Simulation summary

compound  space group  case  theory  remark  result
orthorhombic Mg2SiSe4  Pnma, no. 62  Si-on-Mg antisite, 4a (0, 0, 0)  HSE06  -  ε(2+/+) − Ev 0.98 eV; Ec − ε(2+/+) 2.08 eV; ε(+/0) − Ev 1.23 eV; donor ionization energy (+/0) 1.84 eV
cubic Ca6SnO8  Fm-3m, no. 225  O-site N, Wyckoff position 24e at (0.22, 0, 0)  r2SCAN with HSE06 band edges  -  ε(+/0) − Ev 1.31 eV; donor ionization energy (+/0) 3.59 eV
tetragonal Ca2Mg2GeSi  P4mm, no. 99  Ca-site Li, Wyckoff site 1b, x = 0.5, y = 0.5, z = 0.31  r2SCAN with HSE06 band edges  -  acceptor ionization energy (0/−) 0.01 eV; Ec − ε(0/−) 0.48 eV
cubic Li3AlN2  Ia-3, no. 206  Al self-interstitial  r2SCAN with HSE06 band edges  further charges may be stable  ε(2+/+) − Ev 3.75 eV; Ec − ε(2+/+) 0.40 eV; ε(+/0) − Ev 4.08 eV; donor ionization energy (+/0) 0.07 eV